DFT results

Crystal	Space group	System	Theory	Remark	Result	measured
Ba2RuCuN	P4/mmm	-	r2SCAN+rVV10	metallic, and in good metals electrons carry most of the heat	Pugh's ratio B/G 2.14; longitudinal sound velocity 4.12 km/s; transverse acoustic velocity 2.21 km/s; mean acoustic wave velocity 2.47 km/s; T_Debye 253 K; lower limit of lattice thermal conductivity 0.57 W/mK	-
GdTeSe2O	P4/nmm	-	HSE06	-	N(E) within ~0.2 eV of EF 0.113 states/eV per atom; spin polarization near the Fermi level 0.22 %; highest spin moment of any atom 6.944 Bohr magnetons	-
MoGeO4	I41md	-	PBEsol	-	N(E) within ~0.4 eV of EF 0.342 states/eV per atom; spin polarization near the Fermi level 6.38 %; highest spin moment of any atom 0.939 Bohr magnetons	-
SrNi2(PO4)2	P-1	300 K	r2SCAN+U	-	cutoff frequency for 50% of the phonon heat transport 57 1/cm; cutoff frequency for 90% of the phonon heat transport 157 1/cm	-
Ba5Er8Zn4O21	I4/m	-	r²SCAN	-	formation enthalpy -3.2 eV atom⁻¹	-
CoPdNi4	P3m1	-	PBEsol	without LO-TO splitting	highest Γ-point phonon frequency 300 1/cm	-
Pd4Ag3	Immm	(017) face	r²SCAN	-	workfunction 4.9 eV	-
Cs4CrS4	P42/nmc	-	r2SCAN+rVV10	-	E_above_hull 0.0 meV atom⁻¹; cohesion energy 3.41 eV atom⁻¹; theoretical density 3.70 g/cm3	-
Y4ScP5	I4/m	-	r²SCAN	metallic, and in good metals electrons carry most of the heat	Pugh's ratio B/G 1.43; longitudinal sound velocity 6.52 km/s; transverse acoustic velocity 3.92 km/s; mean acoustic wave velocity 4.34 km/s; T_Debye 460 K; lower limit of lattice thermal conductivity 1.0 W/mK	-
MgCdHgTe3	P-4m2	-	HSE06	-	calculated minimum direct energy gap 1.377 eV	-
CuHgCoF6	C2/c	-	r2SCAN+U	-	largest spin magnetic moment in an atom-centered sphere 2.64 Bohr magnetons	-
SrLa2RhO6	P21/c	-	r²SCAN	-	single-crystal elastic constant C11 201 GPa; single-crystal elastic constant C12 145 GPa; single-crystal elastic constant C13 87.7 GPa; single-crystal elastic constant C22 221 GPa; single-crystal elastic constant C23 90.5 GPa; single-crystal elastic constant C33 188 GPa	-
Sr4Au3Al	Pmm2	-	r²SCAN	-	DOS at the Fermi level 0.72 per eV per atom	-
AgInSiTe4	I-4	-	DD-r2SCANH	-	calculated bandgap 2.0 eV	-
BaCu2Al	R-3m	-	r²SCAN	-	compression modulus 54 GPa	-
ZrPtCd	P63/mmc	-	r²SCAN	-	magnetization M 0.0 μB per atom	-
Ba3Sc2NpO9	P-3m1	-	r²SCAN	-	formation enthalpy -3.5 eV atom⁻¹	-
ZnCoMnF6	P-31c	-	r2SCAN+U	-	electron density-of-states effective mass 0.34 mₑ; conduction-band effective DOS at 300 K 5e+18 cm⁻³; energy offset of the next same-spin conduction band 0.19 eV; exchange splitting between the conduction band minima of the two spin channels 0.32 eV; effective mass (holes) 4.1 mₑ; density-of-states mass md* for holes 4.2 mₑ	-
Ca3Co4Sn13	Pm-3n	-	r²SCAN	-	mean Bader effective charge QB of Ca 1.36 e; mean Bader effective charge QB of Co -0.58 e; mean Bader effective charge QB of Sn -0.14 e	-
LuTl3	Pm-3m	-	r²SCAN	-	ε″ (interband, 3 eV) 9.1; ε″ (interband, 5 eV) 4.6	-
Hf2ZrAu6	C2/m	-	r²SCAN	-	ωp 3.24 eV; rms electron group velocity at EF 3.77 ×10⁵ m/s; interconnect figure of merit ρλ 19.1 ×10⁻¹⁶ Ω m²; ωp,min 2.88 eV; largest principal plasma frequency 3.77 eV; ρλ product along the best axis 13.7 ×10⁻¹⁶ Ω m²	-
NaRhS2	P-3m1	-	SG4	-	lowest zone-center optical phonon frequency (negative if imaginary) 124.2 1/cm	-
h-BN	P63/mmc	+2.4% uniaxial strain along [1-100]	evGW0@r2SCAN	-	calculated bandgap 6.0 eV	unstrained BN (hexagonal, P63/mmc): band gap 6.4 eV (approximate)
Rb2Li14Pb3O14	Immm	chromium substituting for lithium, 8l site at (0, 0.35, 0.27)	r2SCAN with HSE06 band edges	further charges may be stable	no-phonon line energy for hole trapping by the defect in charge state +2 2.05 eV; relaxation energy for hole capture in charge state +2 1.02 eV; average phonon energy ⟨ħω⟩ for hole trapping at a defect of charge +2 60 meV; S (Huang–Rhys, lower bound) for h⁺ capture at q = +2 17.0; classical activation barrier to radiationless hole capture at a centre of charge +2 0.26 eV; PL band maximum ħω_max for radiative capture of a VBM hole in charge state +2 1.03 eV	-
Si4C3Ge	I-42m	at p = 5 GPa	PET-OMAD-S (machine-learned potential)	-	volume 12 Å3/atom	-
Mn2PtS6	C2/m	-	r2SCAN+rVV10 and HSE06	-	frequency of the strongest IR mode 283 1/cm; intensity of the strongest infrared line 1592 km/mol; IR intensity summed over all modes 3320 km/mol; highest polar LO phonon frequency 377 1/cm	-
Ru2Co3Cu5	P-6m2	platinum substituting for ruthenium, doped with 25% platinum	HSE06	-	N(E) within ~0.4 eV of EF 0.376 states/eV per atom; spin polarization near the Fermi level -18.84 %; total spin moment ms of the cell 15.47 Bohr magnetons; highest spin moment of any atom 2.167 Bohr magnetons	-
Sr3CoMn2O9	C2/m	-	r²SCAN	-	average spin moment per Co atom including induced moments 4.52 Bohr magnetons; average spin moment per Mn atom including induced moments 3.22 Bohr magnetons	-
F-43m BP(100) on I23 Bi12GeO20(100)	-	-	r2SCAN+rVV10	-	shortest interatomic distance across the interface 1.29 angstrom	-
ScHfGa2	Amm2	-	r²SCAN	-	single-crystal elastic constant C11 173 GPa; single-crystal elastic constant C12 91.9 GPa; single-crystal elastic constant C13 48.6 GPa; single-crystal elastic constant C22 160 GPa; single-crystal elastic constant C23 53.7 GPa; single-crystal elastic constant C33 243 GPa	-
CsTbZnSe3	Cmcm	nitrogen substituting for selenium, 4c site at fractional coordinates (0, 0.95, 0.25), growth optimized for forming this defect	r2SCAN+rVV10 with HSE06 band edges	further charges may be stable	formation energy in the +1 charge state with the Fermi level at the valence band maximum 2.79 eV; formation energy in the 0 charge state with the Fermi level at the valence band maximum 2.30 eV; formation energy in the -1 charge state with the Fermi level at the valence band maximum 2.75 eV	-
FeIr2Al4	R-3m	-	r²SCAN	-	N(EF) including spin-orbit coupling 0.37 per eV per atom; binding energy per atom relative to free atoms (SOC included) 5.27 eV atom⁻¹	-